Simulation summary

We ran DFT (r2SCAN) on NaSr2Ta3O9 (P-3c1) and found that its minimum plasma frequency over polarization directions is 3.85 eV, its intermediate principal plasma energy normalized to the largest is 1, its solar absorption efficiency of a flat surface is 38 %, its daylight transmittance at a film thickness of 10 nm is 97 %, its −Re(ε)/Im(ε) at a wavelength of 633 nm is 3.10 and its reflectance R at λ = 633 nm is 73 %.
When RbNaMgSb (P4/nmm) is calculated with DFT (r2SCAN), the minimum plasma frequency over polarization directions is 0.19 eV, the intermediate principal plasma energy normalized to the largest is 1, the solar absorption efficiency of a flat surface is 71 %, the −Re(ε)/Im(ε) at a wavelength of 555 nm is 0.00 and the reflectance R at λ = 555 nm is 24 %.
When Na2PtAl3O6 (R-3m) is calculated with DFT (r2SCAN), the minimum plasma frequency over polarization directions is 0.00 eV, the intermediate principal plasma energy normalized to the largest is 1, the solar absorption efficiency of a flat surface is 71 %, the daylight transmittance at a film thickness of 10 nm is 86 %, the −Re(ε)/Im(ε) at a wavelength of 633 nm is 0.00 and the reflectance R at λ = 633 nm is 12 %.
When ZnB4N4 (P-3m1) is calculated with r2SCAN+rVV10, the minimum plasma frequency over polarization directions is 0.04 eV, the intermediate principal plasma energy normalized to the largest is 1, the solar absorption efficiency of a flat surface is 67 %, the daylight transmittance at a film thickness of 10 nm is 80 %, the −Re(ε)/Im(ε) at a wavelength of 1550 nm is 5.68 and the reflectance R at λ = 1550 nm is 65 %.
When Ca3Ni2Sn7 (Cmmm) (wavelength: 555, thickness: 200) is calculated with DFT (PBEsol), the minimum plasma frequency over polarization directions is 2.83 eV, the intermediate principal plasma energy normalized to the largest is 0.98, the reflectance R at λ = 555 nm is 52 %, the −Re(ε)/Im(ε) at a wavelength of 555 nm is 0.00, the lightness in CIE L*a*b* colour space is 78 and the a* (+ red, − green) is 0.00.